crystal	space group	method	result
Ca₃Ga₂Sn₄	C2/m	r²SCAN	volume of the conventional unit cell 494.8 Å³; number of atoms in the cell 18; volume per atom 27.49 Å³
WSiC₂	Pm	GGA-PBE	volume of the conventional unit cell 235.9 Å³; number of formula units Z 5; volume per atom 11.80 Å³
Mn₂ZnGa	I4/mmm	r²SCAN	volume of the conventional unit cell 112.4 Å³; number of formula units Z 2
CsY₂CuS₄	Cmcm	r2SCAN+rVV10	volume of the conventional unit cell 765.9 Å³; number of atoms in the cell 32; volume per atom 23.93 Å³
LaIr2In9	P6/mmm	MACE-MPA-0 (machine-learned potential)	volume of the conventional unit cell 289.1 Å³; number of atoms in the cell 12; volume per atom 24.09 Å³
NbSbO5	Cc	HSE	volume of the conventional unit cell (28 atoms) 329.0 Å³
Y₂RuCd	P4/mmm	r2SCAN+rVV10	volume of the conventional unit cell (4 atoms) 90.20 Å³
TaZr₂Mn	Immm	HSE	volume of the conventional unit cell (Z = 2) 145.9 Å³
InSbS₂	R3m	DFT-LDA	volume of the conventional unit cell (hexagonal axes) 289.4 Å³; number of atoms in the cell 12
CdF₂	P4₂/mnm	WC	volume of the conventional unit cell 89.67 Å³; number of atoms in the cell 6
Mo₃WTi₂C₆	P3̄m1	HSE	volume of the conventional unit cell (12 atoms) 120.6 Å³; volume per atom 10.05 Å³
cubic SrTiO₃	-	rigid-ion Morse (force field)	volume of the conventional unit cell (Z = 1) 60.36 Å³